| Crystal | Space group | Functional | Energy above the hull (EAH) [meV atom⁻¹] | Crystal binding energy relative to isolated atoms [eV per atom] | Density ρ [g/cm^3] | ΔE$_f$ with SOC [eV per atom] |
|---|---|---|---|---|---|---|
| SnP2Se3S3 | R3 | r2SCAN+rVV10 | 8 | 3.39 | 3.87 | -0.294 |